Calculated properties

- hexagonal Ge2V [P6222, no. 180]: r2SCAN magnitude of the Ge quadrupole coupling constant 32.8 MHz, maximum germanium nuclear quadrupole resonance (NQR) frequency 5.30 MHz
- tetragonal Pd2TiZn [I4/mmm, no. 139]: r2SCAN magnitude of the Pd quadrupole coupling constant 39.9 MHz, maximum palladium nuclear quadrupole resonance (NQR) frequency 12.0 MHz, principal component of the electric field gradient at the zinc site -0.77 ×10²¹ V/m², asymmetry parameter of the electric field gradient at Zn 0.00, magnitude of the Zn quadrupole coupling constant 2.28 MHz, maximum zinc nuclear quadrupole resonance (NQR) frequency 0.685 MHz
- tetragonal Al4Cu2Ni [I4/mmm, no. 139]: r2SCAN magnitude of the Cu quadrupole coupling constant 11.6 MHz, maximum copper nuclear quadrupole resonance (NQR) frequency 6.28 MHz, principal component of the electric field gradient at the aluminum site 2.35 ×10²¹ V/m², asymmetry parameter of the electric field gradient at Al 0.34, magnitude of the Al quadrupole coupling constant 8.33 MHz, maximum aluminum nuclear quadrupole resonance (NQR) frequency 2.44 MHz
- hexagonal Nb2NiV3 [P63/mmc, no. 194]: r2SCAN magnitude of the V quadrupole coupling constant 3.46 MHz, maximum vanadium nuclear quadrupole resonance (NQR) frequency 0.722 MHz, principal component of the electric field gradient at the nickel site 0.56 ×10²¹ V/m², asymmetry parameter of the electric field gradient at Ni 0.00, magnitude of the Ni quadrupole coupling constant 2.19 MHz, maximum nickel nuclear quadrupole resonance (NQR) frequency 1.10 MHz
- NaGd2OsO6 [P21/c]: r2SCAN magnitude of the Gd quadrupole coupling constant 570 MHz, maximum gadolinium nuclear quadrupole resonance (NQR) frequency 310 MHz
- trigonal Au2BaLaZn2 [P-3m1, no. 164]: r2SCAN magnitude of the La quadrupole coupling constant 5.73 MHz, maximum lanthanum nuclear quadrupole resonance (NQR) frequency 1.23 MHz, principal component of the electric field gradient at the zinc site 8.97 ×10²¹ V/m², asymmetry parameter of the electric field gradient at Zn 0.00, magnitude of the Zn quadrupole coupling constant 26.5 MHz, maximum zinc nuclear quadrupole resonance (NQR) frequency 7.94 MHz
- rhombohedral B2Na2O6Pb [R-3, no. 148]: r2SCAN magnitude of the O quadrupole coupling constant 5.10 MHz, maximum oxygen nuclear quadrupole resonance (NQR) frequency 1.35 MHz
- trigonal Ga2Pt2SrZn [P-3m1, no. 164]: r2SCAN magnitude of the Zn quadrupole coupling constant 8.89 MHz, maximum zinc nuclear quadrupole resonance (NQR) frequency 2.67 MHz, principal component of the electric field gradient at the gallium site 7.80 ×10²¹ V/m², asymmetry parameter of the electric field gradient at Ga 0.00, magnitude of the Ga quadrupole coupling constant 32.3 MHz, maximum gallium nuclear quadrupole resonance (NQR) frequency 16.1 MHz